Simulation summary

At the r²SCAN with HSE06 band edges level, C on O's site in Y3ONS2 [C2/m] (remark: further charges may be stable) shows a PL FWHM (300 K, hole capture, initial charge -1) of 0.44 eV.

According to r²SCAN+rVV10 with HSE06 band edges, Br on S's site in Pd3P2S8 [P-3m1] (site 2d at 1/3 2/3 0.6) (remark: further charges may be stable) has a PL FWHM (300 K, hole capture, initial charge -1) of 0.39 eV.

According to r²SCAN+rVV10 with HSE06 band edges, a Se monovacancy in orthorhombic Mg4Se3S [#31] (2a (0, 0.16, 0.62)) (remark: further charges may be stable) has a PL FWHM (300 K, hole capture, initial charge 0) of 0.61 eV.

At the r²SCAN with HSE06 band edges level, Ce substituting for Li in tetragonal Li4UO5 [#87] (remark: further charges may be stable) shows a PL FWHM (300 K, electron capture, initial charge +3) of 0.48 eV.